First-principles data

Calculations on MnP-type CrP in Pnma with PET-OMat-S (machine-learned potential) yield a unit-cell volume (8 atoms) of 97.49 Å³ and a volume per atom of 12.19 Å³.
With PBEsol, we obtain for Pb2ZnGe2O7 in P-421m, No. 113 a cell volume V of 362.5 Å³, a number of formula units Z of 2 and a volume per atom of 15.10 Å³.
Calculations on pyrochlore Cd2Ta2O7 with r2SCAN yield a unit cell volume (Z = 8) of 1122 Å³.
With BLYP, we obtain for WNb2 in P-3m1, No. 164 a conventional cell volume of 53.84 Å³ and a number of atoms in the cell of 3.